Calculated properties

With r²SCAN+rVV10 shifted to the HSE06 gap, we obtain for C$_{15}$H$_{18}$O$_{4}$S (space group P$\bar{1}$, No. 2) a refractive index n for 589 nm light polarised nearly perpendicular to (010) of 1.65, a n(589 nm) at 8° from c of 1.76 and a real part of the refractive index at 589 nm with the electric field 9° off the a axis of 1.80.

With r²SCAN+rVV10 shifted to the HSE06 gap, we obtain for C$_{12}$H$_{12}$CoN$_{4}$O$_{4}$ (space group C2/c, No. 15) a RI at 589 nm (along b) of 1.68, a real part of the refractive index at 589 nm with the electric field 34° off the a axis of 1.72 and a n(589 nm) at 38° from c of 1.86.

With r²SCAN+rVV10 shifted to the HSE06 gap, we obtain for C$_{5}$H$_{5}$Br$_{2}$N$_{3}$ (space group Pbcn, No. 60) a refractive index n along [100] at λ = 589 nm of 1.98, a RI at 589 nm (along b) of 2.00 and a refractive index along the c axis at 589 nm of 1.97.

With r²SCAN+rVV10 shifted to the HSE06 gap, we obtain for K$_{4}$MgBr$_{6}$ (space group R$\bar{3}$c, No. 167) a n$_{⊥c}$ (λ = 589 nm) of 1.71 and a refractive index along the c axis at 589 nm of 1.72.

Calculations on C$_{10}$H$_{12}$AgAsF$_{6}$N$_{4}$ (space group C2/c, No. 15) with r²SCAN+rVV10 shifted to the HSE06 gap yield a RI at 589 nm (along b) of 1.55, a n(589 nm) at 39° from c of 1.80 and a real part of the refractive index at 589 nm with the electric field 26° off the a axis of 1.92.

With r²SCAN shifted to the HSE06 gap, we obtain for CaY$_{2}$RhO$_{6}$ (space group P2$_{1}$/c, No. 14) a refractive index (589 nm, nearly ⊥ bc plane) of 1.50, a n(589 nm) at 5° from c of 1.71 and a RI at 589 nm (along b) of 2.13.

Calculations on AuNbS3 (space group P21/m) with r²SCAN+rVV10 shifted to the HSE06 gap yield a RI at 589 nm (along b) of 3.44, an index of refraction at 589 nm almost perpendicular to the ab-plane of 3.70 and a real part of the refractive index at 589 nm with the electric field 8° off the a axis of 4.12.

With r²SCAN+rVV10 shifted to the HSE06 gap, we obtain for K$_{3}$CeP$_{2}$S$_{8}$ (space group P2$_{1}$/c, No. 14) a RI at 589 nm (along b) of 1.97, a n(589 nm) at 14° from c of 1.99 and a real part of the refractive index at 589 nm with the electric field 13° off the a axis of 1.99.

Calculations on Rb$_{2}$HgF$_{4}$ (space group I4/mmm, No. 139) with r²SCAN shifted to the HSE06 gap yield a n$_{⊥c}$ (λ = 589 nm) of 1.55 and a refractive index along the c axis at 589 nm of 1.54.

With r²SCAN shifted to the HSE06 gap, we obtain for Bi$_{2}$MgHfO$_{6}$ (space group R3, No. 146) a n$_{⊥c}$ (λ = 589 nm) of 2.34 and a refractive index along the c axis at 589 nm of 2.29.

With r²SCAN shifted to the HSE06 gap, we obtain for Na$_{2}$Li$_{2}$PtO$_{4}$ (space group C2/m, No. 12) a n(589 nm) at 11° from c of 1.96, a real part of the refractive index at 589 nm with the electric field 16° off the a axis of 2.09 and a RI at 589 nm (along b) of 2.17.

Calculations on CdSnF6 (space group R-3) with r²SCAN shifted to the HSE06 gap yield a n$_{⊥c}$ (λ = 589 nm) of 1.47 and a refractive index along the c axis at 589 nm of 1.48.

Calculations on CH6N8O5 (space group P21/m) with r²SCAN+rVV10 shifted to the HSE06 gap yield a RI at 589 nm (along b) of 1.43, a n(589 nm, E ⊥ ab) of 1.81 and a refractive index n along [100] at λ = 589 nm of 2.08.

Calculations on LiTlUTe$_{3}$ (space group Cmcm, No. 63) with r²SCAN+rVV10 shifted to the HSE06 gap yield a refractive index n along [100] at λ = 589 nm of 3.39, a RI at 589 nm (along b) of 3.08 and a refractive index along the c axis at 589 nm of 2.40.

Calculations on Na2(NH3)H2 (space group Cm) with r²SCAN+rVV10 shifted to the HSE06 gap yield a n(589 nm) at 4° from c of 1.56, a RI at 589 nm (along b) of 1.59 and a refractive index (589 nm, nearly ⊥ bc plane) of 1.63.

With r²SCAN shifted to the HSE06 gap, we obtain for Rb$_{2}$Mg(SeO$_{3}$)$_{2}$ (space group R$\bar{3}$m, No. 166) a n$_{⊥c}$ (λ = 589 nm) of 1.82 and a refractive index along the c axis at 589 nm of 1.67.

Calculations on C$_{6}$H$_{16}$Br$_{4}$N$_{2}$Pb (space group P2$_{1}$/c, No. 14) with r²SCAN+rVV10 shifted to the HSE06 gap yield a refractive index (589 nm, nearly ⊥ bc plane) of 1.85, a RI at 589 nm (along b) of 1.88 and a n(589 nm) at 3° from c of 1.91.

With r²SCAN shifted to the HSE06 gap, we obtain for Fr$_{2}$RaNb$_{2}$O$_{7}$ (space group C2/m, No. 12) a refractive index (589 nm, nearly ⊥ bc plane) of 2.04, a RI at 589 nm (along b) of 2.11 and a n(589 nm) at 9° from c of 2.17.

With r²SCAN+U shifted to the HSE06 gap, we obtain for Cs$_{2}$Mg$_{3}$VF$_{12}$ (space group C2/m, No. 12) a real part of the refractive index at 589 nm with the electric field 15° off the a axis of 1.48, a RI at 589 nm (along b) of 1.49 and a n(589 nm) at 50° from c of 1.50.

With r²SCAN shifted to the HSE06 gap, we obtain for AgBi$_{3}$O$_{4}$Cl$_{2}$ (space group Amm2, No. 38) a refractive index n along [100] at λ = 589 nm of 2.33, a RI at 589 nm (along b) of 2.33 and a refractive index along the c axis at 589 nm of 2.22.

Calculations on Na$_{3}$Y$_{2}$TiTe$_{6}$ (space group C2/m, No. 12) with r²SCAN+rVV10 shifted to the HSE06 gap yield an index of refraction at 589 nm almost perpendicular to the ab-plane of 2.64, a RI at 589 nm (along b) of 2.83 and a real part of the refractive index at 589 nm with the electric field 10° off the a axis of 2.88.

Calculations on Cs$_{2}$RbAu$_{3}$Bi$_{2}$ (space group R$\bar{3}$m, No. 166) with r²SCAN+rVV10 shifted to the HSE06 gap yield a n$_{⊥c}$ (λ = 589 nm) of 4.33 and a refractive index along the c axis at 589 nm of 4.48.

With r²SCAN+rVV10 shifted to the HSE06 gap, we obtain for KLiNpBr$_{5}$ (space group C2/c, No. 15) an index of refraction at 589 nm almost perpendicular to the ab-plane of 1.73, a RI at 589 nm (along b) of 1.75 and a real part of the refractive index at 589 nm with the electric field 7° off the a axis of 1.76.

With r²SCAN+rVV10 shifted to the HSE06 gap, we obtain for K3Na3CuBr8 (space group C2/m) an index of refraction at 589 nm almost perpendicular to the ab-plane of 1.76, a RI at 589 nm (along b) of 1.77 and a real part of the refractive index at 589 nm with the electric field 8° off the a axis of 1.80.

Calculations on AgCoO2 (space group P63/mmc) with r²SCAN+U shifted to the HSE06 gap yield a n$_{⊥c}$ (λ = 589 nm) of 2.91 and a refractive index along the c axis at 589 nm of 2.76.

With r²SCAN shifted to the HSE06 gap, we obtain for Rb2Al2O(BO3)2 (space group P21/c) a RI at 589 nm (along b) of 1.53, a n(589 nm) at 5° from c of 1.54 and a refractive index (589 nm, nearly ⊥ bc plane) of 1.55.

With r²SCAN+U shifted to the HSE06 gap, we obtain for MnSbO$_{4}$ (space group Cmmm, No. 65) a refractive index n along [100] at λ = 589 nm of 2.09, a RI at 589 nm (along b) of 1.95 and a refractive index along the c axis at 589 nm of 2.24.

Calculations on bismuth orthoborate (BiBO$_{3}$) (space group Pna2$_{1}$, No. 33) with r²SCAN shifted to the HSE06 gap+SOC yield a refractive index n along [100] at λ = 589 nm of 2.14, a RI at 589 nm (along b) of 2.24 and a refractive index along the c axis at 589 nm of 2.27.

Calculations on C$_{6}$H$_{4}$CdN$_{6}$O$_{8}$Pb$_{2}$ (space group C2/c, No. 15) with r²SCAN+rVV10 shifted to the HSE06 gap yield a RI at 589 nm (along b) of 1.81, a n(589 nm, E ⊥ ab) of 2.01 and a refractive index n along [100] at λ = 589 nm of 2.07.

Calculations on NiRhF$_{6}$ (space group R$\bar{3}$, No. 148) with r²SCAN+U shifted to the HSE06 gap yield a n$_{⊥c}$ (λ = 589 nm) of 2.03 and a refractive index along the c axis at 589 nm of 2.19.

With r²SCAN+rVV10 shifted to the HSE06 gap, we obtain for FrSn2Cl5 (space group I4/mcm) a n$_{⊥c}$ (λ = 589 nm) of 2.11 and a refractive index along the c axis at 589 nm of 2.03.

With r²SCAN+U shifted to the HSE06 gap, we obtain for YFeSbO$_{6}$ (space group P312, No. 149) a n$_{⊥c}$ (λ = 589 nm) of 2.93 and a refractive index along the c axis at 589 nm of 2.46.